Computed values

According to r2SCAN+rVV10, IrS₄ [P2₁/c, no. 14] has an isochoric heat capacity (50 K) of 20.0 J/(mol K), an isochoric heat capacity (100 K) of 53.5 J/(mol K), an isochoric heat capacity (200 K) of 93.0 J/(mol K), an isochoric heat capacity (298 K) of 108.0 J/(mol K), an isochoric heat capacity (600 K) of 120.0 J/(mol K) and an isochoric heat capacity (1000 K) of 123.0 J/(mol K).

According to DFT-r2SCAN, In₃Y₂ [Cmce, no. 64] has an energy above hull of 123 meV/atom, a cohesive energy of 3.59 eV/atom, a states at Fermi level of 0.71 per eV per atom, an unenhanced Sommerfeld coefficient of 8.30 mJ/(mol K²) and a density of 6.45 g/cm³.

At the DFT-r2SCAN level, Gd₄B₂N₅ [C2/m, no. 12] shows an energy above hull of 0.0 meV/atom, a cohesive energy of 6.37 eV/atom, a states at Fermi level of 0.08 per eV per atom, an unenhanced Sommerfeld coefficient of 2.2 mJ/(mol K²) and a density of 8.43 g/cm³.

According to DFT-r2SCAN, Zn₃La₄ [R3̄m, no. 166] has an energy above hull of 75 meV/atom, a cohesive energy of 3.09 eV/atom, a states at Fermi level of 1.17 per eV per atom, an unenhanced Sommerfeld coefficient of 19.25 mJ/(mol K²) and a density of 6.16 g/cm³.

At the DFT-r2SCAN level, Ga₃Ru₂La [P6/mmm, no. 191] shows an energy above hull of 81 meV/atom, a cohesive energy of 4.63 eV/atom, a states at Fermi level of 0.81 per eV per atom, an unenhanced Sommerfeld coefficient of 11.46 mJ/(mol K²) and a density of 8.52 g/cm³.

According to PBEsol+DMFT, the Ni₃Pt₂Co (101̄0) surface [P3̄m1, no. 164] (4.6 Å thick film) has an electronic heat capacity coefficient γ of 166.14 mJ/(mol K²).

According to DFT-r2SCAN, Tc₃GdBa₄O₁₂ [C2/m, no. 12] has an energy above hull of 24 meV/atom, a cohesive energy of 5.86 eV/atom, a states at Fermi level of 0.20 per eV per atom, an unenhanced Sommerfeld coefficient of 9.6 mJ/(mol K²) and a density of 6.62 g/cm³.

At the r2SCAN+rVV10 level, ZnSiP [Cm, no. 8] shows an isochoric heat capacity (50 K) of 17.1 J/(mol K), an isochoric heat capacity (100 K) of 33.6 J/(mol K), an isochoric heat capacity (200 K) of 55.2 J/(mol K), an isochoric heat capacity (298 K) of 64.2 J/(mol K), an isochoric heat capacity (600 K) of 72.0 J/(mol K) and an isochoric heat capacity (1000 K) of 73.8 J/(mol K).

According to DFT-r2SCAN, PrFe4As12 [Im-3] has an energy above hull of 0.0 meV/atom, a states at Fermi level of 0.33 per eV per atom, an unenhanced Sommerfeld coefficient of 13.3 mJ/(mol K²), a density of 7.33 g/cm³ and a net moment without 4f moments of 0.95 μB per formula unit. Measurements on it find a Sommerfeld coefficient of 340 mJ/(mol K²) (filled skutterudite).

At the DFT-r2SCAN level, Pu₃NpS₄ [Pm3̄m, no. 221] shows an energy above hull of 20 meV/atom, a cohesive energy of 5.37 eV/atom, a states at Fermi level of 0.78 per eV per atom, an unenhanced Sommerfeld coefficient of 14.72 mJ/(mol K²), a density of 10 g/cm³ and a formation energy with spin-orbit coupling of -2.061 eV/atom.

According to DFT-r2SCAN, Ni₇Zr₂ [C2/m, no. 12] has an energy above hull of 0.0 meV/atom, a cohesive energy of 5.29 eV/atom, a states at Fermi level of 0.79 per eV per atom, an unenhanced Sommerfeld coefficient of 16.74 mJ/(mol K²) and a density of 8.67 g/cm³.

According to DFT-r2SCAN, Co₂Ba₂Ge₂C [P1̄, no. 2] has an energy above hull of 120 meV/atom, a cohesive energy of 4.42 eV/atom, a states at Fermi level of 0.46 per eV per atom, an unenhanced Sommerfeld coefficient of 7.63 mJ/(mol K²) and a density of 6.02 g/cm³.

At the r2SCAN, harmonic level, Hf2B2N [R-3m] shows a ratio of the lowest phonon gap's upper edge to its lower (1 if there is no gap) by r2SCAN of 2.04, a zero-point energy by r2SCAN of 76.8 meV per atom and a vibrational entropy at 298 K by r2SCAN of 86.5 J/(mol K).

According to r2SCAN+U, CrPrTeO₆ [P3̄1c, no. 163] has an isochoric heat capacity (50 K) of 25.2 J/(mol K), an isochoric heat capacity (100 K) of 63.0 J/(mol K), an isochoric heat capacity (200 K) of 126.0 J/(mol K), an isochoric heat capacity (298 K) of 164.7 J/(mol K), an isochoric heat capacity (600 K) of 206.1 J/(mol K) and an isochoric heat capacity (1000 K) of 216.9 J/(mol K).

At the DFT-r2SCAN level, YFe3Ga2 [P6/mmm] shows an energy above hull of 136 meV/atom, a cohesive energy of 4.22 eV/atom, a states at Fermi level of 0.53 per eV per atom, an unenhanced Sommerfeld coefficient of 7.50 mJ/(mol K²) and a density of 7.07 g/cm³.

At the DFT-r2SCAN level, BaPtAuZn2 [I4mm] shows an energy above hull of 33 meV/atom, a cohesive energy of 3.44 eV/atom, a states at Fermi level of 0.43 per eV per atom, an unenhanced Sommerfeld coefficient of 5.00 mJ/(mol K²), a density of 10 g/cm³ and a formation energy with spin-orbit coupling of -0.613 eV/atom.

At the PBEsol+DMFT level, the NiIr₂ (001) surface [I4/mmm, no. 139] (5.4 Å thick film) shows an electronic heat capacity coefficient γ of 10.941 mJ/(mol K²).

According to DFT-r2SCAN, Cr2MnZn [P4mm] has an energy above hull of 44 meV/atom, a cohesive energy of 2.93 eV/atom, a states at Fermi level of 0.59 per eV per atom, an unenhanced Sommerfeld coefficient of 5.60 mJ/(mol K²) and a density of 6.62 g/cm³.

At the r2SCAN+rVV10 level, ordered Mg₀.₁₂₅Cd₀.₈₇₅Te [F4̄3m, no. 216] shows an isochoric heat capacity (50 K) of 25.6 J/(mol K), an isochoric heat capacity (100 K) of 39.6 J/(mol K), an isochoric heat capacity (200 K) of 46.8 J/(mol K), an isochoric heat capacity (298 K) of 48.4 J/(mol K), an isochoric heat capacity (600 K) of 49.6 J/(mol K) and an isochoric heat capacity (1000 K) of 49.8 J/(mol K).

According to PET-OMAD-S (machine-learned potential), MgCu4In [F-43m] has a lowest optical phonon at the zone centre (negative if imaginary) of 77.83 cm⁻¹, a mean linear thermal expansion coefficient at 300 K of 17.83 10⁻⁶/K, a mean Grüneisen parameter at 300 K of 1.957, a heat capacity at constant pressure at 300 K of 147.00 J/(mol K) and an entropy at 298.15 K of 216.60 J/(mol K).

At the PBEsol+DMFT level, CoLaSb₂ [P4/nmm, no. 129] shows an electronic heat capacity coefficient γ of 19.648 mJ/(mol K²).

According to DFT-r2SCAN, LaSc5Ru6 [Immm] has an energy above hull of 38 meV/atom, a cohesive energy of 5.63 eV/atom, a states at Fermi level of 0.50 per eV per atom, an unenhanced Sommerfeld coefficient of 14.2 mJ/(mol K²) and a density of 7.88 g/cm³.

At the DFT-r2SCAN level, ZnNi₄Hf [F4̄3m, no. 216] shows an energy above hull of 21 meV/atom, a cohesive energy of 4.81 eV/atom, a states at Fermi level of 0.69 per eV per atom, an unenhanced Sommerfeld coefficient of 9.78 mJ/(mol K²), a density of 10.64 g/cm³ and a formation energy with spin-orbit coupling of -0.399 eV/atom.

At the DFT-r2SCAN level, InAuPtMg [F4̄3m, no. 216] shows an energy above hull of 75 meV/atom, a cohesive energy of 3.86 eV/atom, a states at Fermi level of 0.28 per eV per atom, an unenhanced Sommerfeld coefficient of 2.60 mJ/(mol K²), a density of 12.57 g/cm³ and a formation energy with spin-orbit coupling of -0.537 eV/atom.

At the PBEsol+DMFT level, the RhNbBaO₆ (112̄0) surface [P312, no. 149] (7.9 Å thick film) (remark: doubtful: differences from other cells or methods may come from unequal k-meshes, smearings or other settings) shows an electronic heat capacity coefficient γ of 25.803 mJ/(mol K²).

According to DFT-r2SCAN, hexagonal CuS has an energy above hull of 8 meV/atom, a cohesive energy of 3.71 eV/atom, a states at Fermi level of 0.28 per eV per atom, an unenhanced Sommerfeld coefficient of 1.32 mJ/(mol K²) and a density of 4.73 g/cm³. In the lab, it shows a cohesive energy of 670.2 kJ/mol, or 3.473 eV per atom (298 K) and a density of 4.6 g/cm³ (hexagonal, 298 K).

At the PBEsol+DMFT level, the (110) surface of Ti6C5 [C2/m] (4.4 Å film) shows an electronic heat capacity coefficient γ of 29.30 mJ/(mol K²).

According to PBEsol+DMFT, TiVSiC₃ [P3m1, no. 156] has an electronic heat capacity coefficient γ of 7.962 mJ/(mol K²).

At the DFT-r2SCAN level, Ti4SiN2S [P-6m2] shows an energy above hull of 78 meV/atom, a cohesive energy of 6.00 eV/atom, a states at Fermi level of 0.56 per eV per atom, an unenhanced Sommerfeld coefficient of 10.48 mJ/(mol K²) and a density of 4.73 g/cm³.

According to DFT-r2SCAN, RhRuTiSb [I4̄m2, no. 119] has an energy above hull of 104 meV/atom, a cohesive energy of 5.34 eV/atom, a states at Fermi level of 0.19 per eV per atom, an unenhanced Sommerfeld coefficient of 1.84 mJ/(mol K²), a density of 10.03 g/cm³ and a formation energy with spin-orbit coupling of -0.597 eV/atom.

At the r2SCAN+rVV10 level, CoGd₄I₅ [P1̄, no. 2] shows an energy above hull of 0.0 meV/atom, a cohesive energy of 4.15 eV/atom, a states at Fermi level of 0.13 per eV per atom, an unenhanced Sommerfeld coefficient of 3.2 mJ/(mol K²), a density of 6.52 g/cm³ and a formation energy with spin-orbit coupling of -1.197 eV/atom.

According to PBEsol+DMFT, Pt₂TiLi [P4/mmm, no. 123] has an electronic heat capacity coefficient γ of 5.084 mJ/(mol K²).